DFT results

Task: estimate the r2SCAN meta-GGA result for Sc₄RuAg₃ (#123).
Answer: incompressibility 100 GPa

Task: estimate the r2SCAN meta-GGA result for AgNO3 (R3c).
Answer: incompressibility 32 GPa
When AgNO3 (Pbca) is measured, the bulk modulus is 28.8 GPa.

Task: estimate the r2SCAN+rVV10 result for SrSnGe (#164).
Answer: incompressibility 47 GPa

Task: estimate the r2SCAN meta-GGA result for Ca₂Au₄InSi₃ (#115).
Answer: incompressibility 94 GPa

Task: estimate the r2SCAN meta-GGA result for Sc₂PdAl (#123).
Answer: incompressibility 98 GPa

Task: estimate the r2SCAN meta-GGA result for HfRuGe₂ (#55).
Answer: incompressibility 177 GPa

Q: What does r2SCAN meta-GGA give for Li₂AcV₂O₆ (#123)?
A: The incompressibility is 179 GPa.

Task: estimate the DFT (PBEsol) result for CaAu₃B (#187).
Answer: incompressibility 114 GPa

Task: estimate the r2SCAN meta-GGA result for BaLaScZrO6 (P21).
Answer: incompressibility 158 GPa

Task: estimate the DFT (PBEsol) result for Ge3Te4 (C2/m).
Answer: incompressibility 42 GPa

Q: What does DFT (PBEsol) give for SrGe₂S₃ (#164)?
A: The incompressibility is 65 GPa.

Task: estimate the MACE-MPA-0 (machine-learned potential) result for Ti₂CoAl₃ (#65).
Answer: incompressibility 137 GPa

Q: What does r2SCAN meta-GGA give for YScAu (#62)?
A: The incompressibility is 81 GPa.

Q: What does r2SCAN meta-GGA give for κ-Co₃AlC?
A: The incompressibility is 223 GPa.

Q: What does r2SCAN meta-GGA give for Sc2PtSi6 (Cmmm)?
A: The incompressibility is 103 GPa.

Task: estimate the DFT (PBEsol) result for HfZrCSe (#187).
Answer: incompressibility 170 GPa

Task: estimate the r2SCAN+rVV10 result for LaAsSe (#11).
Answer: incompressibility 72 GPa

Task: estimate the r2SCAN+U result for CaLaCrSnO₆ (#7).
Answer: incompressibility 177 GPa

Task: estimate the DFT (PBEsol) result for ZrZn₆ (#225).
Answer: incompressibility 75 GPa

Q: What does r2SCAN meta-GGA give for CaPdGa₂Al (#44)?
A: The incompressibility is 79 GPa.

Task: estimate the HSE06+D3 result for CaAl2SnO6 (P-3m1).
Answer: incompressibility 174 GPa

Q: What does r2SCAN+rVV10 give for Nb₂MoO₆ (#162)?
A: The incompressibility is 196 GPa.

Task: estimate the r2SCAN+rVV10 result for Ca2GaBi4 (I4/mmm).
Answer: incompressibility 44 GPa

Task: estimate the r2SCAN meta-GGA result for TiNb₆Mn₂ (#12).
Answer: incompressibility 127 GPa

Q: What does r2SCAN meta-GGA give for Zr₄N₃ (#139)?
A: The incompressibility is 217 GPa.

Task: estimate the r2SCAN meta-GGA result for SrMgIn₂ (#62).
Answer: incompressibility 39 GPa

Q: What does r2SCAN meta-GGA give for DyWO₄Br (#2)?
A: The incompressibility is 54 GPa.

Q: What does r2SCAN+rVV10 give for CoPd₂Te₆ (#162)?
A: The incompressibility is 62 GPa.

Task: estimate the r2SCAN meta-GGA result for Mn2FeGaN (C2/m).
Answer: incompressibility 128 GPa

Task: estimate the r2SCAN meta-GGA result for V₃Ru₃Pt₂ (#47).
Answer: incompressibility 255 GPa

Task: estimate the r2SCAN+U+rVV10 result for Co₂(TeO₃)Cl₂ (#11).
Answer: incompressibility 54 GPa

Task: estimate the r2SCAN meta-GGA result for EuPdIn₄ (#63).
Answer: incompressibility 61 GPa